formula & space group & system & method & remark & result \\
\hline
WC-type NbN & P-6m2 & - & r2SCAN & - & lowest optical phonon at the zone centre (negative if imaginary) 520.4 cm⁻¹ \\
Li$_6$NICl$_2$ & #12 & - & HSE06 & - & theoretical band gap 3.65 eV \\
In$_3$Ru & #136 & - & r2SCAN & - & nearest neighbours (Ru–In) 2.65 Å \\
blossite (V$_2$Cu$_2$O$_7$) & - & Cu–V exchange defect, charge: 0 & r2SCAN & - & energy to exchange two nearby atoms 2.32 eV \\
Zn$_2$MgO$_3$ (11$\bar{2}$0) & #164 & film thickness 6.0 Å & HSE06 & - & surface electron affinity 3.61 eV \\
Al$_2$Cr$_3$C & #213 & - & HSE06 & - & formation energy 0.01 eV per atom \\
AuNdSb$_2$ & #129 & - & r2SCAN+rVV10 & - & electrons per atom (filled shells, Sb 5p) 3.5; band centre from the Fermi level (filled shells, Sb 5p) -2.98 eV \\
Ir$_5$Mg$_2$SiB$_2$ & #127 & - & r2SCAN & - & interband ε2 (0.5 eV) 37; interband ε2 (0.75 eV) 36; interband ε2 (1 eV) 17; interband ε2 (1.25 eV) 13; interband ε2 (1.5 eV) 13; interband ε2 (2 eV) 13 \\
GaPt$_8$As (100) & #83 & - & r2SCAN+rVV10 & - & surface energy 1.40 J/m² \\
RuSrTeO$_6$ & #149 & - & r2SCAN+SOC & - & net magnetic moment 0.22 μB per atom \\
IrPrP & #109 & - & r2SCAN & - & resistivity times mean free path along worst axis 22.7 ×10⁻¹⁶ Ω m² \\
Y3RuSi3 & C2/m & - & r2SCAN & - & energy above hull 0.0 meV/atom; cohesive energy 5.58 eV/atom; density 5.28 g/cm³ \\
TlNa$_3$K$_2$Cl$_6$ & #12 & - & r2SCAN+rVV10 & - & electron density of states mass 2.1 m_e; effective density of conduction states at 300 K 7.6e+19 per cm³; distance to the next conduction band 1.04 eV; hole mass 1.7 m_e; hole density of states mass 2.8 m_e; effective density of valence states at 300 K 1.2e+20 per cm³ \\
Al$_3$Ti$_5$Hf & #193 & - & r2SCAN & - & bulk modulus 113 GPa \\
La6CO2N3 & C2/m & - & r2SCAN & - & plasma frequency 3.02 eV; rms Fermi velocity 5.98 ×10⁵ m/s; resistivity times mean free path 32.9 ×10⁻¹⁶ Ω m²; lowest plasma frequency 2.83 eV; highest plasma frequency 3.29 eV; resistivity times mean free path along best axis 28.3 ×10⁻¹⁶ Ω m² \\
Al$_3$KGe$_2$O$_9$ & #194 & - & r2SCAN with spin–orbit coupling & - & valence spin splitting 0.00 meV; valence spin splitting coefficient α 0.00 eV Å; conduction spin splitting 0.00 meV; conduction spin splitting coefficient α 0.00 eV Å \\
ZnCuAgSiTeSe$_3$ & #1 & - & r2SCAN+D4 & - & formation energy -0.37 eV per atom \\
CdC2O4·3H2O & P-1 & holes & HSE06 with spin–orbit coupling & The holes are so heavy that they may hop rather than move in bands, which the calculation assumes & highest power factor over relaxation time (300 K) 12 ×10¹⁰ W/(m K² s); highest power factor over relaxation time (600 K) 13 ×10¹⁰ W/(m K² s); highest power factor over relaxation time (900 K) 14 ×10¹⁰ W/(m K² s) \\
Hf$_2$SiAsTe$_2$ & #115 & - & rVV10 & without LO-TO splitting & highest zone-center phonon frequency 321 cm⁻¹ \\
WNb$_6$TaC$_4$ & #156 & at a pressure of 8 GPa & r2SCAN & - & change in volume -2.994 % \\
MgSr$_2$S$_3$ & #62 & - & r2SCAN shifted to the HSE06 gap & - & onset of direct absorption at 1 per μm 3.97 eV; theoretical onset above band gap 0.42 eV; onset of direct absorption at 10 per μm 4.63 eV; direct absorption at 589 nm 0.00 per μm; efficiency of an ideal solar cell 0.5 μm thick by direct absorption 0.1 % \\
glassy B$_2$O$_3$-GeO$_2$-SiO$_2$ (36.6 mol% SiO$_2$ and 22 mol% B$_2$O$_3$, balance GeO$_2$) & - & - & r2SCAN+rVV10 & a learned potential made the glass & electronic dielectric constant 2.28; static dielectric constant 4.25 \\
ScCo4Si2 & P42/mnm & - & r2SCAN & - & theoretical band gap 0.00 eV \\
gallogermanate bromide sodalite (Ga$_3$Na$_4$Ge$_3$O$_{12}$Br) & - & - & r2SCAN & - & energy above hull 0.0 meV/atom; cohesive energy 4.59 eV/atom; density 3.40 g/cm³ \\